DFT results

Formula  Space group  Method  Result
α-CuN3  -  BEEF-vdW  cell volume V 609.0 Å³; number of formula units Z 8
TiW  R-3m, #166  DFT (PBE)  cell volume V (hexagonal axes, Z = 3) 99.72 Å³